| Crystal | Symmetry | Method | Result |
|---|---|---|---|
| sodium platinum boride (NaPt₃B) | P6/mmm, No. 191 | SevenNet-0 (machine-learned potential) | conventional cell volume 152.0 Å³; number of formula units Z 2 |
| thallium vanadium oxide (TlVO₃) | Pnma, No. 62 | r²SCAN | conventional cell volume 367.6 Å³; number of atoms in the cell 20 |
| Au-Zn compound AuZn | P2₁3, No. 198 | r²SCAN | conventional cell volume 127.0 Å³; number of formula units Z 4 |
| alpha-Bi₂SeO₅ | - | PBE+D3(BJ) | conventional cell volume (Z = 8) 1030 Å³; volume per atom 16.10 Å³ |
| Pb2TiMnO6 | P4/mmm | DFT-LDA | conventional cell volume 112.7 Å³; number of atoms in the cell 10; volume per atom 11.27 Å³ |
| marcasite-type RuAs₂ | Pnnm, No. 58 | GGA-PBEsol | conventional cell volume 99.44 Å³; number of atoms in the cell 6 |
| GaGeSe | R-3m | r2SCAN+D4 | conventional cell volume (hexagonal axes) 432.4 Å³; number of formula units Z 6 |
| strontium zirconium titanium oxide (Sr₂ZrTiO₆) | I4/m, No. 87 | GGA-PBEsol | conventional cell volume (20 atoms) 254.2 Å³ |
| lutetium scandium oxide (Lu₂ScO₂) | I4/mmm, No. 139 | HSEsol | conventional cell volume 214.5 Å³; number of formula units Z 2 |
| barium lead titanium oxide (BaPbTi₂O₆) | Pmm2, No. 25 | N12 | conventional cell volume (Z = 1) 127.9 Å³ |
| strontium lead fluoride (SrPbF₆) | R-3, No. 148 | PET-MAD-S 1.6+D3(BJ) (machine-learned potential) | conventional cell volume (hexagonal axes) 320.5 Å³; number of atoms in the cell 24 |
| CdAg₂SiSeTe₃ | Cm, No. 8 | HSE | conventional cell volume 482.9 Å³; number of atoms in the cell 16 |